Formula, Space group, Method, Result
orthorhombic SrCa2Ni, Cmcm, r²SCAN+rVV10, unit cell volume 518.2 Å³; number of formula units Z 4
orthorhombic BiThO3(IO3), Pca2_1, r²SCAN+D4, unit cell volume 528.5 Å³; number of atoms in the cell 36
trigonal ordered Si0.5Ge0.5, P3m1, SCAN, volume of the unit cell 255.7 Å³; number of atoms in the cell 12; volume per atom 21.31 Å³
monoclinic Na4FeOF4, P2_1/m, r²SCAN+U, conventional cell volume 237.4 Å³; number of formula units Z 2; volume per atom 11.87 Å³